DFT results

r2SCAN+rVV10 run on Ba2LaInTe5 (#36) finished: energy separation ΔE to the next valence band = 0.00 eV
r2SCAN+rVV10 run on PbBAsS4 (#4) finished: energy separation ΔE to the next valence band = 0.00 eV
r²SCAN run on Ho5YN6 (#12) finished: energy separation ΔE to the next valence band = 0.00 eV
r2SCAN+rVV10 run on Rb5AgO2S (#123) finished: energy separation ΔE to the next valence band = 0.00 eV
r2SCAN+rVV10 run on C12H21F2NO3S (P21) finished: energy separation ΔE to the next valence band = 0.00 eV
r2SCAN+rVV10 run on SrCd3Cl8 (R-3m) finished: energy separation ΔE to the next valence band = 0.00 eV
r2SCAN+rVV10 run on Cs2KPmCl6 (#14) finished: energy separation ΔE to the next valence band = 0.00 eV
r²SCAN run on CuPO4 (#14) finished: energy separation ΔE to the next valence band = 0.07 eV
r²SCAN run on K3BrF6 (P21/c) finished: energy separation ΔE to the next valence band = 0.00 eV
r2SCAN+rVV10 run on C12H7LaN2O7 (#9) finished: energy separation ΔE to the next valence band = 0.00 eV
r2SCAN+rVV10 run on Cs3SrMg2Cl9 (#164) finished: energy separation ΔE to the next valence band = 0.00 eV
r²SCAN run on Na3Ag(CO3)2 (#12) finished: energy separation ΔE to the next valence band = 0.82 eV
r2SCAN+rVV10 run on RaHgO2 (#166) finished: energy separation ΔE to the next valence band = 0.00 eV
r2SCAN+rVV10 run on KHIF (#8) finished: energy separation ΔE to the next valence band = 0.00 eV
r2SCAN+rVV10 run on Cs2ThIBr5 (#107) finished: energy separation ΔE to the next valence band = 0.00 eV
r²SCAN run on TlZn4Sb3O12 (R3) finished: energy separation ΔE to the next valence band = 0.61 eV
r²SCAN run on RbBa2TaO5 (#71) finished: energy separation ΔE to the next valence band = 0.08 eV
r²SCAN run on SmP5O14 (#14) finished: energy separation ΔE to the next valence band = 0.00 eV
r2SCAN+rVV10 run on KCuGa2Cl8 (#147) finished: energy separation ΔE to the next valence band = 0.00 eV
r2SCAN+rVV10 run on BaCeBr6 (#9) finished: energy separation ΔE to the next valence band = 0.00 eV
r²SCAN run on LaWN3 (#40) finished: energy separation ΔE to the next valence band = 0.17 eV
r2SCAN+rVV10 run on BiAlSCl4 (I-4) finished: energy separation ΔE to the next valence band = 0.00 eV
r²SCAN run on K3P6N11 (#213) finished: energy separation ΔE to the next valence band = 0.18 eV
r2SCAN+rVV10 run on K2C4O2S2·2H2O (#14) finished: energy separation ΔE to the next valence band = 0.10 eV